{"formula": "AuSi", "sg": "No. 194", "xc": "r2SCAN meta-GGA", "cell volume V [Å³]": 71.65, "number of atoms in the cell": 4, "volume per atom [Å³]": 17.91}
{"formula": "phenacite (Be₂SiO₄)", "xc": "PBEsol, at 300 K with vibrations, on the crystal relaxed again in that", "cell volume V (hexagonal axes) [Å³]": 1128, "number of atoms in the cell": 126}
{"formula": "Zn₃Sn₂P₄Te", "sg": "No. 119", "xc": "r2SCAN+rVV10", "cell volume V (Z = 2) [Å³]": 467.6}
{"formula": "BaSrPt₂Ga₂", "sg": "No. 164", "xc": "DFT-LDA", "remark": "doubtful: it relaxed to a cell whose proportions differ from the given one's by over 8%", "cell volume V [Å³]": 141.5, "number of formula units Z": 1}
{"formula": "Zr₂V₂CN₃", "sg": "No. 65", "xc": "HSE06 hybrid DFT", "cell volume V [Å³]": 169.8, "number of atoms in the cell": 16}
{"formula": "LaCu₃Ni₂", "sg": "No. 191", "xc": "r2SCAN meta-GGA", "cell volume V [Å³]": 88.14, "number of atoms in the cell": 6}
{"formula": "Sc5Ag4Cd", "sg": "P4/mmm", "xc": "r2SCAN meta-GGA", "cell volume V (10 atoms) [Å³]": 203.2}
{"formula": "Sc₃Pd₂Ni", "sg": "No. 123", "xc": "HSE06 hybrid DFT", "cell volume V (6 atoms) [Å³]": 103.3}
{"formula": "InAlO₃", "sg": "No. 155", "xc": "r2SCAN+D3(BJ)", "cell volume V (hexagonal axes) [Å³]": 313.7, "number of formula units Z": 6, "volume per atom [Å³]": 10.46}
{"formula": "Ti3P", "sg": "I-4", "xc": "r2SCAN meta-GGA", "cell volume V (32 atoms) [Å³]": 491.2}
{"formula": "FeSi₂", "sg": "No. 225", "xc": "DFT (PBEsol)", "cell volume V (12 atoms) [Å³]": 152.4}
{"formula": "monoclinic HfO2", "sg": "P21/c", "xc": "DFT (PBE)", "cell volume V [Å³]": 141.7, "number of formula units Z": 4}
{"formula": "Y2Al3BN6", "sg": "Cm", "xc": "r2SCAN meta-GGA", "cell volume V [Å³]": 287.8, "number of formula units Z": 2, "volume per atom [Å³]": 11.99}
{"formula": "Ti₂Co₂SnSb", "sg": "No. 115", "xc": "r2SCAN meta-GGA", "cell volume V [Å³]": 102.1, "number of formula units Z": 1}
{"formula": "NaLi₂Au", "sg": "No. 225", "xc": "r2SCAN meta-GGA", "cell volume V [Å³]": 284.3, "number of atoms in the cell": 16, "volume per atom [Å³]": 17.77}
{"formula": "α-cristobalite SiO₂", "xc": "PBEsol+D3", "cell volume V (Z = 4) [Å³]": 144.9, "volume per atom [Å³]": 12.07}
{"formula": "Rb₂Pt₃S₄", "sg": "No. 69", "xc": "DFT (PBEsol)", "cell volume V (Z = 4) [Å³]": 887.6}
{"formula": "SrWO₄", "sg": "No. 166", "xc": "MACE-MPA-0 (machine-learned potential)", "cell volume V (hexagonal axes) [Å³]": 228.7, "number of atoms in the cell": 18}
{"formula": "Na₂CdGeS₄", "sg": "No. 31", "xc": "PET-MAD-S 1.6 (machine-learned potential)", "cell volume V (Z = 2) [Å³]": 402.8, "volume per atom [Å³]": 25.17}
{"formula": "RbCa2Au4", "sg": "Immm", "xc": "r2SCAN meta-GGA", "cell volume V [Å³]": 371.7, "number of atoms in the cell": 14}
{"formula": "IrBeAl", "sg": "P-62m", "xc": "DFT (PBE)", "cell volume V (9 atoms) [Å³]": 115.4}
{"formula": "GdAl₂C₂", "sg": "No. 164", "xc": "r2SCAN meta-GGA", "cell volume V [Å³]": 65.15, "number of atoms in the cell": 5, "volume per atom [Å³]": 13.03}
{"formula": "Hf₂CSn MAX phase", "sg": "No. 194", "xc": "PET-OMat-S (machine-learned potential)", "cell volume V (Z = 2) [Å³]": 140.2}
{"formula": "LaScGe2Si2", "sg": "P2", "xc": "PET-OMAD-S (machine-learned potential)", "cell volume V (12 atoms) [Å³]": 241.8, "volume per atom [Å³]": 20.15}
{"formula": "ZrGeSi₄N₈", "sg": "No. 6", "xc": "DFT (PBE)", "cell volume V [Å³]": 168.4, "number of formula units Z": 1}
{"formula": "BaMgBiH", "sg": "No. 129", "xc": "DFT-LDA", "cell volume V [Å³]": 198.2, "number of formula units Z": 2, "volume per atom [Å³]": 24.77}
{"formula": "hexagonal BaBr₂", "xc": "DFT (PBEsol)", "cell volume V (Z = 3) [Å³]": 295.7, "volume per atom [Å³]": 32.85}
{"formula": "TaSiC₂", "sg": "No. 186", "xc": "DFT (PBEsol)", "cell volume V (8 atoms) [Å³]": 97.37}
{"formula": "Cs₂Pb₂Te₃", "sg": "No. 15", "xc": "r2SCAN+rVV10", "cell volume V (28 atoms) [Å³]": 1194, "volume per atom [Å³]": 42.64}
{"formula": "MoRu5", "sg": "Cmmm", "xc": "r2SCAN meta-GGA", "cell volume V (Z = 2) [Å³]": 166.5}
{"formula": "Si₅GeN₈", "sg": "No. 9", "xc": "DFT (PBE)", "cell volume V [Å³]": 614.9, "number of formula units Z": 4}
{"formula": "PdAlSn", "sg": "No. 160", "xc": "PET-OMat-S (machine-learned potential)", "cell volume V (hexagonal axes) [Å³]": 172.2, "number of formula units Z": 3}